Computed values

At the vdW-DF-cx level, indium monofluoride (P4/nmm) shows a unit cell volume of 78.92 Å³, a number of atoms in the cell of 4 and a volume per atom of 19.73 Å³.

According to optB86b-vdW, wurtzite zinc telluride (P63mc) has a cell volume of 115.1 Å³, a number of atoms in the cell of 4 and a volume per atom of 28.76 Å³.

According to r²SCAN, Zn5HgSe4Te2 (P31m) has a cell volume of 308.1 Å³, a number of formula units Z of 1 and a volume per atom of 25.67 Å³.

According to PBEsol, BaCaOSe (P63mc) has a volume of the conventional unit cell of 213.5 Å³ and a number of atoms in the cell of 8.

According to GFN1-xTB (tight binding), W3MoSe8 (Pmm2) has a cell volume V of 228.5 Å³ and a number of formula units Z of 1.

At the r²SCAN level, V12Zn3Si (Pmmm) shows a unit-cell volume (Z = 1) of 214.1 Å³.

At the HSE06 level, LaIrNi (Imma) shows a volume of the unit cell of 209.5 Å³ and a number of formula units Z of 4.

According to PBE, TaOsAs (F-43m) has a volume of the conventional unit cell of 218.6 Å³, a number of atoms in the cell of 12 and a volume per atom of 18.22 Å³.

According to r²SCAN+rVV10, NbMoSe4 (P-3m1) has a volume of the unit cell (12 atoms) of 258.1 Å³.

At the MACE-MPA-0 (machine-learned potential) level, SrBaMn2O5 (Pmmm) shows a cell volume V (Z = 1) of 126.4 Å³.

According to PBEsol, Mg3PbSe4 (P-43m) has a volume of the conventional unit cell (Z = 1) of 232.5 Å³ and a volume per atom of 29.07 Å³.

According to r²SCAN, Cs2AuSn (I-4c2) has a volume of the unit cell (Z = 16) of 2745 Å³.

According to PET-OMAD-S (machine-learned potential), Ba2GaNbO6 (Fm-3m) has a unit cell volume (40 atoms) of 519.8 Å³.

At the PBEsol+D3 level, BeHgZnTe3 (Imm2) shows a unit cell volume (12 atoms) of 325.3 Å³ and a volume per atom of 27.11 Å³.

At the r²SCAN+SOC level, Ba4BiTeSBr (I-4m2) shows a unit cell volume (16 atoms) of 652.1 Å³.

According to r²SCAN+rVV10, Cs2NaBr3 (Pmmm) has a cell volume (Z = 2) of 452.6 Å³.

At the PET-OMat-S (machine-learned potential) level, La2AuCoSb4 (P-4m2) shows a volume of the conventional unit cell of 205.9 Å³ and a number of atoms in the cell of 8.

According to PBEsol, rubidium hexafluororuthenate(V) (R-3m) has a volume of the unit cell (hexagonal axes, Z = 3) of 399.6 Å³ and a volume per atom of 16.65 Å³.

According to r²SCAN+U, Mn2FeO5(OH) (P21) has a unit cell volume of 176.4 Å³, a number of formula units Z of 2 and a volume per atom of 8.820 Å³.

According to r²SCAN+rVV10, Ir4SnBi12 (Im-3) has a volume of the conventional unit cell of 921.4 Å³ and a number of formula units Z of 2.

At the AM05 level, Ca2TiO4 (I4/mmm) shows a volume of the unit cell (14 atoms) of 172.6 Å³.

According to r²SCAN, BaPd3Sn2 (P6mm) has a unit cell volume of 135.5 Å³ and a number of atoms in the cell of 6.

At the r²SCAN level, Pb2Sn2S3Se (R-3m) shows a unit cell volume (hexagonal axes) of 630.7 Å³ and a number of atoms in the cell of 24.

According to HSE06, SnGeTiO6 (P312) has a unit cell volume of 93.52 Å³, a number of atoms in the cell of 9 and a volume per atom of 10.39 Å³.

According to MACE-MPA-0 (machine-learned potential), PdPtSi2 (Pmn21) has a cell volume (Z = 2) of 119.6 Å³ and a volume per atom of 14.95 Å³.

According to vdW-DF-cx, Ba2PdO3 (Immm) has a unit cell volume (Z = 2) of 207.8 Å³.

According to r²SCAN, TaSbS2 (P-6m2) has a volume of the conventional unit cell of 83.50 Å³ and a number of formula units Z of 1.

At the HSE06 level, Co2Ir2Sb4TeSe3 (P1) shows a volume of the unit cell of 232.7 Å³, a number of atoms in the cell of 12 and a volume per atom of 19.39 Å³.

According to r²SCAN, tantalum monohydride (P42/mmc) has a conventional cell volume (Z = 2) of 41.48 Å³.

At the r²SCAN+rVV10 level, Ti2Ni4P3 (Amm2) shows a unit cell volume (18 atoms) of 212.2 Å³.

At the r²SCAN level, SrPbTi2O6 (P4mm) shows a unit-cell volume (Z = 1) of 121.3 Å³.

At the r²SCAN+rVV10 level, La2AlGe2 (Immm) shows a unit cell volume of 243.1 Å³ and a number of atoms in the cell of 10.